Calculated properties

Formula & Space group & Method & Result \\
\hline
Ga$_2$ZnIr$_3$ & #123 & r2SCAN meta-GGA & cell volume V (6 atoms) 82.20 Å³; volume per atom 13.70 Å³ \\
GaNbSi & #63 & r2SCAN meta-GGA & unit cell volume 184.8 Å³; number of formula units Z 4 \\